Simulation summary

r2SCAN+rVV10 gives monoclinic KBePuSe3 (No. 11) a fully spin-polarised energy range at the top of the valence band of 1.24 eV and an opposite-spin CBM relative to the overall CBM of 1.14 eV.
HSE06 hybrid DFT predicts that orthorhombic FeAl2TeO8 (No. 65) has a theoretical minimum vertical gap between the valence and conduction bands of 2.99 eV and a theoretical electronic band gap E_g with SOC included of 2.94 eV.
r2SCAN meta-GGA predicts that a random alloy of Gd0.25Bi1.75Sn2O7 (Fd-3m) (remark: The cell didn't keep the structure that is given, since the atoms of one kind of site moved 0.34 Å together, so its values are those of a distorted form) has a mean bond length d_av(Gd–O) of 2.49 angstrom and a mean bond length d_av(Bi–O) of 2.59 angstrom.
r2SCAN meta-GGA gives AuRhSe4 (C2/m) an Au 5d partial density of states at the Fermi level per eV per Au atom of 0.027, a Rh 4d partial density of states at the Fermi level per eV per Rh atom of 0.084 and a Se 4p partial density of states at the Fermi level per eV per Se atom of 0.11.
DFT-LDA predicts that cubic Mn2CoMg (No. 216) (remark: not the ground state; doubtful) has an electronic DOS in a window of about ±0.2 eV centered on the Fermi energy of 1.209 states/eV per atom, a ⟨v_F⟩ of 1.453 10⁵ m/s, a spin polarization near the Fermi level of 82.84 % and a largest atomic spin magnetic moment of 2.019 μB.
r2SCANh predicts that tetragonal Mg8Hg7CdZn16S32 (No. 111) has an E_f of -1.00 eV/atom.
TM gives tetragonal TaAg2Cu3 (No. 99) (pressurized to 16 GPa) an electronic DOS in a window of about ±0.2 eV centered on the Fermi energy of 0.488 states/eV per atom.
r2SCAN+rVV10 gives Ba3AgS2 (Cmcm) a theoretical density of 4.80 g/cm^3, an energy above the lowest-energy combination of other phases of 32 meV per atom, a cohesive energy of 4.35 eV/atom and an electronic DOS g(E_F) of 0.49 per eV per atom.
r2SCAN meta-GGA predicts that Y3Rh3Zn (Cmcm) has a bare intraband plasma frequency ħω_p of 3.08 eV, a minimum Drude plasma frequency over polarization directions of 2.75 eV, an energy of the lowest plasmon mode of 12.27 eV, a plasmonic quality factor −ε_1/ε_2 at 633 nm of 0.05, a solar energy absorption of an opaque layer of 44 % and a visible light transmittance of a 10 nm film of 27 %.
r2SCAN+rVV10 gives Tl4Tb3TmS8 (R-3m) an energy offset between the first and second valence bands of 0.78 eV.
HSE06 + SOC gives electrons in Zr3TiS8 (R-3m) a maximum power factor divided by relaxation time at 300 K with a Seebeck coefficient magnitude of at least 100 μV/K of 11 ×10¹⁰ W/(m K² s).
HSE06 hybrid DFT gives Ti_Si in amorphous SiNO (atomic ratio Si:N:O = 36.4:18.2:45.5) (site-averaged) (remark: this method failed its lab check in oxides; a learned potential made the glass; HSE06 spreads holes too much in silica) a Hubbard correlation energy U_eff of the center with charge -1 of 1.37 eV.
r2SCAN meta-GGA gives Cl_i in tetragonal MnNi4 (No. 87) a binding energy (BE) of one additional Cl atom of -3.75 eV, a partial atomic volume of a single added Cl atom of 21.4 Å^3 and a Δμ_tot of the cell upon incorporation of a single Cl atom of 0.06 μB.
r2SCAN meta-GGA predicts that tetragonal Ba2AgIn (No. 123) has a plasma energy of 3.32 eV, an RMS Fermi velocity of 5.20 ×10⁵ m/s, a ρλ of 24.9 ×10⁻¹⁶ Ω m², a smallest intraband plasma frequency of 3.24 eV, a maximum plasma energy ħω_p of 3.49 eV and a resistivity × MFP along the best axis of 22.5 ×10⁻¹⁶ Ω m².
r2SCAN+rVV10 predicts that monoclinic SrYAgTe3 (No. 11) (T/K = 300) has a lattice thermal conductivity (κ_l) along [100] of 1.2 W/mK, a κ_L along b of 2.0 W/mK and a c-axis lattice thermal conductivity of 0.89 W/mK.
r2SCAN+rVV10 with HSE06 band edges predicts that Co on V's site in alpha-V2O5 (Pmmn) (remark: further charges may be stable) has a (0/-) acceptor level above the valence band of 2.09 eV and a (0/-) acceptor level below the conduction band of 1.18 eV.